Simulation summary

LiCuGa₂Se₂S₂ (C2); HSE06 hybrid DFT; volume of the unit cell: 332.9 Å³; number of atoms in the cell: 16
AgAl3 (Cmmm); DFT (PBEsol); volume of the unit cell: 130.3 Å³; number of formula units Z: 2
ScSiS₃ (R3̄); r2SCAN+rVV10; volume of the unit cell (hexagonal axes): 634.5 Å³; number of atoms in the cell: 30; volume per atom: 21.15 Å³
B3 CaTe; r2SCAN meta-GGA; volume of the unit cell: 354.8 Å³; number of formula units Z: 4; volume per atom: 44.35 Å³
Ti3Te (Pm-3n); r2SCAN meta-GGA; volume of the unit cell: 139.0 Å³; number of atoms in the cell: 8
La₃Al₅CrO₁₄ (C2); PBE+U; volume of the unit cell: 578.7 Å³; number of formula units Z: 2
NiIn₄Ag (P4/mmm); PET-OMat-S (machine-learned potential); volume of the unit cell: 128.7 Å³; number of formula units Z: 1; volume per atom: 21.44 Å³
Ta₆RhAu (Pm3̄); r2SCAN meta-GGA; volume of the unit cell (8 atoms): 138.5 Å³; volume per atom: 17.31 Å³
Lu₃ScPt₅ (P6̄2m); DFT (PBE); volume of the unit cell: 175.9 Å³; number of atoms in the cell: 9
EuZrC₄ (C2/m); SevenNet-0 (machine-learned potential) (remark: doubtful: it relaxed to a cell whose proportions differ from the given one's by over 8%); volume of the unit cell: 164.6 Å³; number of atoms in the cell: 12
rock-salt SnAs; r2SCAN meta-GGA; volume of the unit cell: 190.3 Å³; number of atoms in the cell: 8; volume per atom: 23.79 Å³
Hf2TiC3 (I4/mmm); HSE06 hybrid DFT; volume of the unit cell (Z = 2): 140.8 Å³; volume per atom: 11.74 Å³
Sr₂SnO₄ (P4₂/ncm); DFT (PBEsol); volume of the unit cell: 416.0 Å³; number of atoms in the cell: 28
Ag₄Cl₂IBr (C2); DFT (PBEsol); volume of the unit cell: 450.7 Å³; number of atoms in the cell: 16; volume per atom: 28.17 Å³
anti-La2O3-type Mg₃N₂; r2SCAN meta-GGA; volume of the unit cell: 57.15 Å³; number of formula units Z: 1
Pt₂AuTe₆ (P3̄1m); PET-OMat-S (machine-learned potential); volume of the unit cell (9 atoms): 234.7 Å³
Sr2TiGeO6 (Fm-3m); DFT (PBEsol); volume of the unit cell: 454.4 Å³; number of atoms in the cell: 40
Nb₂B₂C (R3̄m); DFT (PBE); volume of the unit cell (hexagonal axes, 15 atoms): 151.2 Å³
B2 NiAl; DFT (PBE); volume of the unit cell (2 atoms): 24.26 Å³
Sn₃NbGa₂N₂ (P3m1); r2SCAN+SOC; volume of the unit cell: 154.9 Å³; number of atoms in the cell: 8
AgMn₂FeSe₄ (P4̄2m); r2SCAN meta-GGA; volume of the unit cell (8 atoms): 197.3 Å³
SrZnSi (P6₃/mmc); SCAN; volume of the unit cell (Z = 2): 141.9 Å³; volume per atom: 23.66 Å³
ZrNb₃Al₂C₂ (P3m1); DFT (PBEsol); volume of the unit cell (8 atoms): 119.1 Å³
OsO₄ (I4̄2m); r2SCAN+D3(BJ); volume of the unit cell: 153.8 Å³; number of formula units Z: 2